{"compound": "MoNi6Sb", "space_group": "#25", "method": "DFT-r2SCAN", "unit cell volume (8 atoms) [Å³]": 96.08}
{"compound": "HInO2", "space_group": "Pmn21", "method": "DFT-PBEsol", "conventional cell volume (Z = 2) [Å³]": 78.77}
{"compound": "Y2Au3Ga6", "space_group": "P-62m", "method": "DFT-r2SCAN", "conventional cell volume [Å³]": 215.9, "number of formula units Z": 1}
{"compound": "La2Ta4Si3GeC2", "space_group": "#107", "method": "DFT-PBEsol", "cell volume [Å³]": 417.3, "number of formula units Z": 2}
{"compound": "Ga3AlAs4", "space_group": "Cm", "method": "SevenNet-0+D3(BJ) (machine-learned potential)", "unit cell volume [Å³]": 366.5, "number of atoms in the cell": 16}
{"compound": "WZrS2Te2", "space_group": "#187", "method": "DFT (LDA)", "cell volume V (6 atoms) [Å³]": 127.5, "volume per atom [Å³]": 21.25}
{"compound": "GaAl3InSb5", "space_group": "#8", "method": "PBE+D4", "cell volume V [Å³]": 604.5, "number of formula units Z": 2}
{"compound": "AgAlSe2", "space_group": "P3m1", "method": "DFT-HSE06", "cell volume V (Z = 1) [Å³]": 85.74}